ordered CoSi1.5Ge0.5 [Pn-3m] by LDA => bulk modulus 192 GPa